Calculated properties

formula  space group  theory  result
Al₂MgS₂Te₂  R3̄m, no. 166  r²SCAN+rVV10  conventional cell volume (hexagonal axes) 547.5 Å³; number of atoms in the cell 21; volume per atom 26.07 Å³
CHfN₃Zr₃  Pmm2, no. 25  DFT-HSE06  conventional cell volume 96.37 Å³; number of atoms in the cell 8; volume per atom 12.05 Å³
BC₅Li₂  P2/m, no. 10  DFT-PBE  conventional cell volume (Z = 2) 125.9 Å³
GaOF  Pnma  optB86b-vdW  conventional cell volume (12 atoms) 139.1 Å³
PdF₄ (palladium tetrafluoride)  I4₁md, no. 109  SevenNet-0 (machine-learned potential)  conventional cell volume (20 atoms) 265.8 Å³
NaAg2Cu3Cl6  P31m  GFN1-xTB (tight binding)  conventional cell volume (12 atoms) 277.6 Å³
O₄OsSc  P2₁/c, no. 14  DFT-r2SCAN  conventional cell volume (Z = 4) 269.3 Å³
CdCl₁₂GeHf₂  R3̄m, no. 166  rev-vdW-DF2  conventional cell volume (hexagonal axes) 1664 Å³; number of formula units Z 3; volume per atom 34.67 Å³